Calculations on Fe3ZnGe in R-3m with r2SCAN meta-GGA yield an energy above hull of 144 meV/atom, a cohesive energy of 3.79 eV/atom, a states at Fermi level of 0.54 per eV per atom, an unenhanced Sommerfeld coefficient of 6.30 mJ/(mol K²) and a density of 7.44 g/cm³. Calculations on Na2KRbS2 in P4mm, No. 99 with r2SCAN+rVV10 yield a vibrational entropy (50 K) of 27.0 J/(mol K), a vibrational entropy (100 K) of 81.0 J/(mol K), a vibrational entropy (200 K) of 165.0 J/(mol K), a vibrational entropy (298 K) of 220.8 J/(mol K), a vibrational entropy (600 K) of 322.8 J/(mol K) and a vibrational entropy (1000 K) of 398.4 J/(mol K).